First-principles data

Compound	Symmetry	Functional	Result
alpha-TeVO₄	-	r²SCAN	unit cell volume (24 atoms) 307.2 Å³
BaAl₂	P6/mmm, hexagonal	r²SCAN	conventional cell volume 94.89 Å³; number of atoms in the cell 3
Al4As3Sb	Pmm2	LDA	cell volume V 189.9 Å³; number of formula units Z 1; volume per atom 23.74 Å³
H3POF6	R3	PBE	unit cell volume (hexagonal axes, 33 atoms) 429.3 Å³
AlSb	F-43m	SCAN	volume of the unit cell (Z = 4) 235.2 Å³
ScInAlBP₄	Cm, monoclinic	r²SCAN	unit cell volume 301.6 Å³; number of formula units Z 2
CsPtGa₄Sn₂	P4/mmm, tetragonal	r²SCAN	unit cell volume 210.8 Å³; number of formula units Z 1
BaMgSe₂	Pmmn, orthorhombic	r²SCAN+SOC	unit cell volume (Z = 2) 231.3 Å³
SnSTe	P3m1, trigonal	rev-vdW-DF2	cell volume V 163.7 Å³; number of atoms in the cell 6
GaAlP2	Cm	SevenNet-0 (machine-learned potential)	unit cell volume 668.2 Å³; number of formula units Z 8
Sr₃FeNb₂O₉	P-3m1, trigonal	PBE+U	cell volume 199.9 Å³; number of atoms in the cell 15
triiron silicide	Pm-3m, cubic	PBEsol	conventional cell volume (Z = 1) 43.78 Å³